Simulation summary

Y12Ru3In2 (space group I4/mmm) by r2SCAN → plasma frequency 2.09 eV, rms Fermi velocity 2.43 ×10⁵ m/s, resistivity times mean free path 32.1 ×10⁻¹⁶ Ω m², lowest plasma frequency 1.93 eV, highest plasma frequency 2.39 eV, resistivity times mean free path along best axis 25.9 ×10⁻¹⁶ Ω m²